Computed values

PBEsol gives β-AgMgSb a unit cell volume (Z = 2) of 129.6 Å³ and a volume per atom of 21.61 Å³.
RPBE+D3 gives tin magnesium oxide (SnMgO2) [P4mm] a volume of the conventional unit cell of 68.03 Å³ and a number of atoms in the cell of 4.